Calculated properties

Within DD-RSH-CAM, substitutional F on the Se site in Sc₂SeS₂ (Immm, No. 71) is found to have an E(+/0) - E_VBM of 2.43 eV and an E_CBM - E(+/0) of 0.02 eV.

Holes in Nd2O2Te (I4/mmm) was studied in r²SCAN with spin–orbit coupling, where its thermopower at 300 K for a doping level of 1e+18 cm⁻³ equals 608 μV/K, its thermopower at 300 K for a doping level of 1e+19 cm⁻³ equals 415 μV/K, its thermopower at 300 K for a doping level of 1e+20 cm⁻³ equals 242 μV/K and its thermopower at 300 K for a doping level of 1e+21 cm⁻³ equals 91 μV/K.

Within DFT-r2SCAN, La₃Pt₆Ga₂ (Im-3m, No. 229) is found to have a PDOS(EF) of lanthanum 5d orbitals per eV per atom of La of 0.76, a PDOS(EF) of lanthanum 4f orbitals per eV per atom of La of 0.077, a PDOS(EF) of platinum 5d orbitals per eV per atom of Pt of 0.19, a PDOS(EF) of gallium 4s orbitals per eV per atom of Ga of 0.030 and a PDOS(EF) of gallium 4p orbitals per eV per atom of Ga of 0.60.

Within DFT-PBEsol, Sr₂Ag₂Pd₂ZnGe₃ (P-4m2, No. 115) (1 + 1 superlattice) is found to have an E_f of -0.52 eV/atom.

tetragonal spinel magnesium manganite was studied in r²SCAN+U (remark: without LO-TO splitting), where its highest-frequency Γ mode without LO–TO splitting equals 673 cm⁻¹.

Cl on O's site in beta-PbO (Pbcm) (in the growth that favours it most) was studied in r²SCAN+rVV10 with HSE06 band edges (remark: further charges may be stable), where its E_form at the VBM (q = +1) equals -0.45 eV and its E_form at the VBM (q = -1) equals 5.44 eV.

Within r²SCAN with spin–orbit coupling, KTl₃In₂I₆ (C2/m, No. 12) is found to have a valence-band spin splitting of 0.00 meV, a linear-in-k valence-band spin-splitting parameter of 0.00 eV Å, a spin splitting of the conduction band of 0.00 meV and a linear spin-splitting coefficient of the conduction band of 0.00 eV Å.

MgPSeS₂ (C2/m, No. 12) was studied in r²SCAN+rVV10 and r²SCAN, where its electron–LO-phonon coupling constant αe equals 0.915, its stabilisation energy of the electron polaron equals 38 meV, its polaron-renormalized electron effective mass equals 0.74 mₑ, its hole Fröhlich parameter αh equals 1.12, its binding energy of the hole polaron equals 47 meV and its polaron-renormalised hole mass equals 1.2 mₑ.

Hf₂Ni/AlN (10-10) was studied in r²SCAN with HSE06 band edges (remark: this method failed its lab check), where its n-type barrier height equals 2.62 eV and its p-type barrier height equals 2.99 eV.

The (011) surface of Sr2CoTeO6 (P21/c) (ending in half a plane of Co over O) was studied in r²SCAN+U, where its vertical relaxation of surface cobalt (negative towards the centre of the slab) equals -0.64 Å.

YGaBr (P-3m1, No. 164) was studied in r²SCAN+rVV10, where its threshold photon energy ħω_ib for interband absorption equals 0.53 eV, its solar energy absorption of an opaque layer equals 61 %, its visible light transmittance of a 10 nm film equals 35 %, its energy width ΔE of the hyperbolic window equals 0.00 eV and its mean imaginary dielectric constant ε₂ due to interband transitions at wavelengths of 800 to 2500 nm equals 4.3.

Within DFT-r2SCAN, Y₄Pt₃Zn (Imm2, No. 44) is found to have a product of resistivity and electron mean free path along the least favourable axis of 42.4 ×10⁻¹⁶ Ω m².

Within DFT-r2SCAN, Ba₂Ag₂In (Immm, No. 71) is found to have a volume per atom of 31.6 A^3/atom.

ZrSnO4 (Pca21) was studied in Boltzmann equation in r²SCAN, where its Wigner coherence term as a fraction of the total lattice thermal conductivity at 300 K (r2SCAN, Boltzmann transport) equals 5.96 %, its highest-to-lowest directional ratio of lattice thermal conductivity κl at 300 K obtained by solving the BTE with r2SCAN force constants equals 1.30, its lattice thermal conductivity along the least conductive direction at 300 K (BTE, r2SCAN) equals 7.90 W/m·K, its mean phonon Γ/ω at 300 K (r2SCAN BTE) equals 1.32 % and its average lattice thermal conductivity at 300 K (r2SCAN) equals 9.4 W/m·K.

Ag₂GaTe₃(1 1 -1) surface (Cc, No. 9) was studied in r²SCAN+rVV10, where its surface energy per unit area equals 0.41 J/m2.

KRe₂O₄F₇ (P2/c, No. 13) was studied in r²SCAN+rVV10, where its E_exfol equals 18.8 meV/Å^2, its exfoliation energy equals 36 meV/atom and its ionisation energy I of the free-standing layer equals 9.34 eV.

Within DFT-r2SCAN, SrAu₄Ge₂ (C2/m, No. 12) is found to have a PDOS(EF) of strontium 4d orbitals per eV per atom of Sr of 0.21, a PDOS(EF) of gold 5d orbitals per eV per atom of Au of 0.050, a PDOS(EF) of germanium 4s orbitals per eV per atom of Ge of 0.043 and a PDOS(EF) of germanium 4p orbitals per eV per atom of Ge of 0.26.

Ba2LuIrO6 (Fm-3m) was studied in DFT-r2SCAN, where its E_f equals -2.63 eV/atom.

Within DFT-r2SCAN, Ca₃Cu₆Sn₅ (Immm, No. 71) is found to have an optical reflectivity R at 450 nm of 53 %, an optical reflectivity R at 550 nm of 55 %, an optical reflectivity R at 633 nm of 56 % and an optical reflectivity R at 650 nm of 57 %.

Within DFT-PBEsol, ordered CdS₀.₆Te₀.₄ (Imm2, No. 44) is found to have a lowest zone-center optical phonon frequency (negative if imaginary) of 29.49 cm⁻¹.

Nb5Ru6Sn (Immm) was studied in DFT-r2SCAN, where its plasma energy ħω_p equals 3.12 eV, its RMS Fermi velocity equals 2.58 ×10⁵ m/s, its resistivity–mean free path product (ρλ) equals 14.4 ×10⁻¹⁶ Ω m², its minimum plasma energy ħω_p equals 2.40 eV, its ħω_p (max) equals 3.56 eV and its ρ × λ (best axis) equals 11.1 ×10⁻¹⁶ Ω m².

Mg₂InOsO₆ (R3, No. 146) was studied in DFT-HSE06, where its calculated smallest valence-to-conduction band separation at the same k-point equals 2.61 eV.

Within DFT-r2SCAN, TaNb2C2 (R-3m) is found to have an optical absorption per unit volume of a small spherical particle in water between 400 and 700 nm of 14 μm²/μm³ and an optical absorption per unit volume of a small spherical particle in water between 700 and 1350 nm of 5.0 μm²/μm³.

Within DFT-HSE06, NaBa₁₇Cr₁₂S₃₆ (C2, No. 5) is found to have a density of 4.42 g cm⁻³ and an energy above the lowest-energy combination of other phases of 61 meV/atom.